First-principles data

## trigonal BiNaKFr (P-3m1)
N12-SX results
remark: doubtful: the gap is so narrow that the bands may be crossed or inverted
theoretical minimum direct energy gap: 0.140 eV

## orthorhombic ZrSr2O4 (Pbam), strontium-site terbium, at the defect's most favorable μ limit
r2SCAN with HSE06 band edges results
remark: further charges may be stable
defect formation energy with E_F halfway between the VBM and CBM: -1.46 eV

## orthorhombic Pb3GeS4 (Amm2)
DFT-r2SCAN results
lowest zone-center optical phonon frequency (negative if imaginary): -122.7 1/cm
mean electronic dielectric constant ε_∞: 12.67
n_∞ (orientational average): 3.559

## trigonal Ga3PdPt2Mg3 (P31m), neutral gallium vacancy, 27-atom simulation cell
rVV10 results
mean density of states in a window of roughly ±0.4 eV centred on E_F: 0.343 states/eV per atom

## monoclinic KSbSTe (P2_1/m)
DFT-HSE06 results
theoretical band-gap energy: 1.28 eV

## monoclinic Zn2Ni2La3 (C2/m)
DFT-r2SCAN results
absolute value of the nuclear quadrupole coupling constant of zinc: 17.3 MHz
highest nuclear quadrupole resonance frequency of zinc: 4.90 MHz

## 4H-Ge, 300 K
DFT-r2SCAN results
a-axis lattice thermal conductivity: 46 W/m·K
b-direction phonon thermal conductivity k_ph: 46 W/m·K
LTC along the c-axis: 39 W/m·K
expt.: Ge (Fd-3m): thermal conductivity = 59.9 W/(m K) (near room temperature); Ge (diamond, Fd-3m): thermal conductivity = 60.2 W/(m K) (300 K)

## triclinic W2H3P4O16 (P1)
r2SCAN+U results
300 K effective density of valence-band states N_V: 5.1e+20 cm^-3
E(VB) − E(VB−1) in the spin channel of the valence-band maximum: 0.09 eV
absolute energy difference between the majority- and minority-spin VBMs: 1.87 eV

## cubic VNbF6 (Fm-3m)
r2SCAN+U results
principal EFG component V_zz at the Nb site: 12.8 ×10²¹ V/m²
niobium electric field gradient (EFG) asymmetry parameter: 0.00
absolute value of the nuclear quadrupole coupling constant of niobium: 99.0 MHz
highest nuclear quadrupole resonance frequency of niobium: 16.5 MHz
principal EFG component V_zz at the V site: 2.36 ×10²¹ V/m²
vanadium electric field gradient (EFG) asymmetry parameter: 0.00

## Ga2Al3P4As (Imm2), -2.4% biaxial strain in the (010) plane
DFT-PBEsol results
remark: doubtful
mean electronic dielectric constant ε_∞: 9.383
n_∞ (orientational average): 3.063

## rhombohedral Al2CaSb2O7 (R32)
r2SCAN with spin–orbit coupling results
hole-band spin splitting: 0.00 meV
spin-orbit-induced spin splitting in the conduction band: 6 meV

## MnTeO3 (Pnma)
r2SCAN+U results
magnetic moment: 0.00 μB/atom